HfPtSi (space group F-43m) (-1.2% biaxial strain in the (001) plane) was studied in HSE06@PBE, where its calculated direct band gap equals 2.686 eV. Within LDA against the same mixture, Hf$_{3}$GeO$_{8}$ (space group Pca2$_{1}$, orthorhombic) (compare: mixture) is found to have an E(compound) − E(competing-phase mixture) in DFT-LDA of 36 meV per atom. Ni3Si (space group Pm-3m) (+1.6% uniaxial strain along [111]) was studied in DFT (PBE), where its cell volume per atom equals 10.9 Å3/atom. Within GW (G0W0 from PBE), ordered Mg$_{0.5}$Zn$_{0.5}$O (space group P-4m2, tetragonal) is found to have a calculated bandgap energy of 3.77 eV. Measurements on Mg0.5Zn0.5O (alloy) find a band gap of 4.5 eV (film, metastable solid solution). K3Na3Tl2Br8 (space group R-3m) was studied in r2SCAN+rVV10, where its Tl s character of the valence band edge equals 40 %. TlAuCl$_{2}$ (space group Pa-3, cubic) (non-spin-polarized) was studied in DFT (r2SCAN), where its ΔE$_{f}$ equals -0.76 eV atom⁻¹. Lu$_{2}$HfRe$_{5}$Al (space group R-3m, rhombohedral) was studied in DFT (r2SCAN), where its density ρ equals 15.58 g/cc, its E$_{coh}$ equals 6.67 eV atom⁻¹ and its N(E$_{F}$) equals 0.57 per eV per atom. layered LiRhO$_{2}$ (under uniaxial strain of +1.6% in the [11-20] direction) was studied in AM05, where its calculated direct band gap equals 1.388 eV.